First-principles data

* Cu$_{3}$Ni$_{4}$Fe (I4/mmm, no. 139): DFT (r2SCAN) volume-normalized absorption cross section of a small nanosphere in water (400–700 nm) 16 μm²/μm³, volume-normalized absorption cross section of a small nanosphere in water (700–1350 nm) 3.9 μm²/μm³
* Pt2ZrS3Se3 (P3m1), at 2 GPa: rVV10 lowest optical phonon frequency at Γ (imaginary shown as negative) 32.45 cm^-1
* strontium nitride fluoride (Sr$_{2}$NF) (R$\bar{3}$m, no. 166): DFT (r2SCAN) constant-volume specific heat capacity at 298 K 0.438 J/(g K)
* Pd6Cu2B (Fm-3m): DFT (r2SCAN) density of states N(E) averaged over approximately E$_{F}$ ± 0.2 eV 0.497 states/eV per atom